Q: What does LDA give for Rb2AuCl [R-3m]?
A: The volume of the conventional unit cell (hexagonal axes, Z = 3) is 420.7 Å³ and the volume per atom is 35.06 Å³.

Task: estimate the PBE result for SnSiO4 [P-421m].
Answer: volume of the conventional unit cell 124.7 Å³ and number of formula units Z 2

Q: What does PBEsol give for W5As4 [I4/m]?
A: The volume of the conventional unit cell (Z = 2) is 299.2 Å³ and the volume per atom is 16.62 Å³.

Task: estimate the r²SCAN+D3(BJ) result for α-As2Te3 [C2/m].
Answer: volume of the conventional unit cell 581.7 Å³ and number of atoms in the cell 20